Task: estimate the r2SCAN meta-GGA result for Ga4Pt3MnY2 (space group #115).
Answer: sizes of spin moments (with spin-orbit coupling, Mn) 3.76 μB

Task: estimate the r2SCAN meta-GGA result for NaPuH2F6 (space group #14).
Answer: sizes of spin moments (with spin-orbit coupling, Pu) 4.28 μB

Q: What does r2SCAN meta-GGA give for Pt2IrFe5 (space group #139)?
A: The sizes of spin moments (with spin-orbit coupling, Ir) is 0.83 μB, the sizes of spin moments (with spin-orbit coupling, Pt) is 0.45 μB and the net spin moment (with spin-orbit coupling) is 17.18 μB per formula unit.

Q: What does r2SCAN+U give for PuNiZnO6 (space group #15)?
A: The sizes of spin moments (with spin-orbit coupling, Ni) is 0.99 μB and the sizes of spin moments (with spin-orbit coupling, Pu) is 1.07 μB.